When NaMgSb (F-43m) is calculated with G0W0 from r2SCAN, the minimum over k of Ec(k) − Ev(k) in r2SCAN-based G0W0 is 2.19 eV and the offset of the smallest direct gap above the band gap in G0W0 starting from r2SCAN is 0.00 eV.
When K2SiH6 (P-3m1) is calculated with DFT (PBE), the atomic volume is 12.9 Å3/atom.
When tetradymite (Bi2Te2S) is calculated with rev-vdW-DF2, the calculated density is 7.33 g/cm³ and the energy relative to competing phases is -12 meV/atom. When it is measured, the density is 7.5 g/cm³ (tetradymite, natural mineral).
We ran DFT (PBEsol) on GeC (R-3m) (ε_[1-100] = +3%, uniaxial) and found that its softest optical mode frequency at q = 0 (negative if unstable) is 126.5 cm^-1, its direction-averaged lattice contribution to the thermal conductivity at 300 K is 122.0 W/(m K), its lattice thermal conductivity perpendicular to the c axis at 300 K is 129.8 W/(m K) and its isotopically pure lattice thermal conductivity κ_pure at 300 K, averaged over x, y and z is 180.1 W/(m K).
When TmAgS2 (Pmma) is calculated with r2SCAN+rVV10, the formation energy per atom is -1.42 eV per atom.
We ran r2SCAN+U on K2NaNi3O6 (P2/m) and found that its total magnetic moment per atom is 0.00 μ_B/atom.
When CaIn2Te (I4/mmm) (wavelength: 633, thickness: 10) is calculated with DFT (PBEsol), the smallest eigenvalue of the plasma frequency tensor is 2.80 eV, the principal plasma energy ratio ħω_p,mid/ħω_p,max is 1, the reflectance at 633 nm is 62 %, the Q_LSP (−ε′/ε″) at 633 nm is 0.15, the CIE L* is 84 and the red–green coordinate a* is -3.
When MgAu2Ga (P63/mmc) is calculated with DFT (PBE), the calculated density is 10.81 g/cm³, the energy relative to competing phases is -10 meV/atom, the cohesive energy per atom is 2.99 eV per atom and the D(EF) is 0.23 per eV per atom.
When NbSiAs (P4/nmm) (biaxial ε∥ = +2%, (001) plane) is calculated with DFT (PBE), the density of electronic states g(E) within roughly 0.2 eV on either side of the Fermi level is 0.274 states/eV per atom, the strain energy Es is 12.96 meV/atom and the mean in-plane normal stress in the tension-positive convention is 6.015 GPa.
When GeSi2 (I-4m2) is calculated with DFT (PBEsol), the computed band-gap energy is 0.44 eV.
We ran PET-OMAD-S (machine-learned potential) on antiperovskite Ni3InN and found that its longitudinal wave velocity of the polycrystalline aggregate is 5.609 km/s, its polycrystalline shear wave velocity is 2.751 km/s and its Debye temperature (elastic) is 411.6 K.
When an ultrathin sheet of 1T-HfS2 (P-3m1) (2-layer) is calculated with r2SCAN+rVV10, the cleaving energy is 0.30 J/m2.